[HSE06 with spin–orbit coupling] CuAlSnS4 in Imma, electrons: Seebeck coefficient at 900 K (doping 1e+18 per cm³) = -606 μV/K, Seebeck coefficient at 900 K (doping 1e+19 per cm³) = -409 μV/K, Seebeck coefficient at 900 K (doping 1e+20 per cm³) = -216 μV/K, Seebeck coefficient at 900 K (doping 1e+21 per cm³) = -70 μV/K
[r2SCAN+U] Ba2FeF6 in Cmce: gap slope with pressure = -16.8 meV/GPa, computed gap slope with log volume = 0.99 eV, computed least direct gap slope with log volume = 0.85 eV, log moment slope with log volume = 0.02, hydrostatic bulk modulus = 58.9 GPa
[DFT-r2SCAN] (2 0 1) LuCoGeO5 surface in Pbam, NSP calculation: surface ionization energy = 5.41 eV
[DFT-HSE06] alpha-quartz SiO2 in P3221, interstitial hydrogen paired with a substitutional arsenic impurity at the silicon site: metastable transition level above valence band (+1/0) = 1.82 eV, metastable transition level below conduction band (+1/0) = 5.96 eV, metastable transition level above valence band (0/-1) = 7.15 eV, metastable transition level below conduction band (0/-1) = 0.63 eV, metastable transition level above valence band (-1/-2) = 6.79 eV, metastable transition level below conduction band (-1/-2) = 0.99 eV